When In1 Se3 Sn2 (space group I4/mmm) is calculated with r2SCAN+rVV10, the calculated fundamental gap including spin–orbit effects is 0.00 eV.

We ran r2SCAN on Ag14 Au1 Zn1 (space group Amm2) and found that its calculated fundamental gap including spin–orbit effects is 0.00 eV.

When a random solid solution of MgSi(P1−xAsx)2 (x = 0.6335) (space group I-42d) is calculated with HSE06, the calculated fundamental gap including spin–orbit effects is 1.80 eV and the calculated E_g bowing factor is 0.22 eV.

When N2 Sn1 Zr3 (space group P63/mmc) is calculated with HSE06, the calculated fundamental gap including spin–orbit effects is 0.00 eV.

When CaAuBi (space group R3m) is calculated with HSE06, the calculated fundamental gap including spin–orbit effects is 0.00 eV.

When Ca5 Sn2 (space group Cccm) is calculated with r2SCAN, the calculated fundamental gap including spin–orbit effects is 0.00 eV.

When Bi1 Ga1 Mg6 (space group Amm2) is calculated with r2SCAN, the calculated fundamental gap including spin–orbit effects is 0.00 eV.

We ran r2SCAN+rVV10 on I3 Ru1 Y3 (space group P21/m) and found that its calculated fundamental gap including spin–orbit effects is 0.00 eV.

We ran r2SCAN on Ca2 Cu1 Ge3 Ir4 (space group P-4m2) and found that its calculated fundamental gap including spin–orbit effects is 0.00 eV.

When Li4 Sb1 Se8 Y3 (space group R-3m) is calculated with HSE06, the calculated fundamental gap including spin–orbit effects is 2.09 eV.

When As4 Mg2 Ra3 (space group C2/m) is calculated with r2SCAN+rVV10, the calculated fundamental gap including spin–orbit effects is 0.00 eV.

When Pd1 Pt1 Rh1 Ti1 (space group Pmmm) is calculated with r2SCAN, the calculated fundamental gap including spin–orbit effects is 0.00 eV.

When a random alloy of Ga0.756Al0.244Sb (space group F-43m) is calculated with HSE06, the calculated fundamental gap including spin–orbit effects is 0.96 eV and the calculated E_g bowing factor is 0.29 eV.

We ran r2SCAN on Bi1 In5 Mg6 (space group Immm) and found that its calculated fundamental gap including spin–orbit effects is 0.00 eV.

We ran HSE06 on a random solid solution of Zn(AlxGa1−x)2O4 (x = 0.875) (space group Fd-3m) and found that its calculated fundamental gap including spin–orbit effects is 5.76 eV and its calculated E_g bowing factor is 0.53 eV.

We ran r2SCAN on Al3 Cr1 Sn2 Y3 (space group P-62m) and found that its calculated fundamental gap including spin–orbit effects is 0.00 eV.

When B2 Ti1 W2 (space group P4/mbm) is calculated with r2SCAN, the calculated fundamental gap including spin–orbit effects is 0.00 eV.

We ran HSE06 on Y8SiTe4Se3 (space group R-3m) and found that its calculated fundamental gap including spin–orbit effects is 0.00 eV.

We ran HSE06 on ScGe3Te6 (space group P21/m) and found that its calculated fundamental gap including spin–orbit effects is 0.00 eV.

When Sc15Ta16SbO64 (space group C2) is calculated with HSE06, the calculated fundamental gap including spin–orbit effects is 3.72 eV.

We ran r2SCAN on Nb1 Pt12 Zn3 (space group P4/mmm) and found that its calculated fundamental gap including spin–orbit effects is 0.00 eV.

When ordered La3BiTe1.5S0.5 (space group C2/m) is calculated with HSE06, the calculated fundamental gap including spin–orbit effects is 0.00 eV.

We ran r2SCAN+rVV10 on Na2 Pa1 Pu1 Te4 (space group P2/m) and found that its calculated fundamental gap including spin–orbit effects is 0.00 eV.

When La2 Mn1 Pt9 (space group P4/mmm) is calculated with r2SCAN, the calculated fundamental gap including spin–orbit effects is 0.00 eV.

When BiSbAs2 (space group R3m) is calculated with r2SCAN+rVV10, the calculated fundamental gap including spin–orbit effects is 0.00 eV.

We ran r2SCAN on Si23 Sn1 (space group Pm-3n) and found that its calculated fundamental gap including spin–orbit effects is 0.00 eV.

When a random solid solution of ScVxAs1−xO4 (x = 0.5) (space group I41/amd) is calculated with HSE06, the calculated fundamental gap including spin–orbit effects is 4.75 eV and the calculated E_g bowing factor is 1.33 eV.

When Sb1 Te2 Y3 (space group Immm) is calculated with HSE06, the calculated fundamental gap including spin–orbit effects is 0.00 eV.

We ran HSE06 on a random alloy of CaLu0.25Al1.75O4 (space group Pnma) and found that its calculated fundamental gap including spin–orbit effects is 6.16 eV, its calculated E_g bowing factor is 1.90 eV and its band gap bowing with SOC is 3.61 eV.

We ran r2SCAN on HfRh2Cu (space group P4/mmm) and found that its calculated fundamental gap including spin–orbit effects is 0.00 eV.

When La4 Sb2 Te1 (space group I-42d) is calculated with r2SCAN+rVV10, the calculated fundamental gap including spin–orbit effects is 0.00 eV.

When La1 Mg1 Pt1 (space group Pnma) is calculated with r2SCAN, the calculated fundamental gap including spin–orbit effects is 0.00 eV.